compound, symmetry, functional, result
Tl3CrSb2Se6, "C2/m, no. 12", r2SCAN + SOC, MCA constant 0.0007 MJ/m³; μ₀M_spin 0.11 T
Cr2CoRu, "Immm, no. 71", r2SCAN + SOC, MCA constant 1.21 MJ/m³; magneto-crystalline anisotropy energy E_MCA 0.13 meV per magnetic atom
InAlIrO6, "P-31c, no. 163", r2SCAN + SOC, MCA constant 16.3 MJ/m³; magneto-crystalline anisotropy energy E_MCA 10 meV per magnetic atom
NiIr2Pt, "Pmm2, no. 25", r2SCAN + SOC, MCA constant 0.78 MJ/m³; magneto-crystalline anisotropy energy E_MCA 0.27 meV per magnetic atom; μ₀M_spin 0.17 T
LiFeN, "Pnma, no. 62", r2SCAN + SOC, MCA constant 0.53 MJ/m³; magneto-crystalline anisotropy energy E_MCA 0.11 meV per magnetic atom
NbMn4Pt15, "P4/mmm, no. 123", r2SCAN + SOC, MCA constant -0.57 MJ/m³; magneto-crystalline anisotropy energy E_MCA -0.27 meV per magnetic atom; μ₀M_spin 0.73 T
CrIrAl5, "P4/mmm, no. 123", r2SCAN + SOC, MCA constant 2.82 MJ/m³; magneto-crystalline anisotropy energy E_MCA 2.0 meV per magnetic atom; μ₀H_a 21 T; κ (magnetic hardness) 5.45; theoretical maximum energy product 24 kJ/m³; μ₀M_spin 0.35 T
Cu3MnTe2S2, "Cmm2, no. 35", r2SCAN + SOC, MCA constant 1.64 MJ/m³; magneto-crystalline anisotropy energy E_MCA 1.8 meV per magnetic atom; μ₀M_spin 0.14 T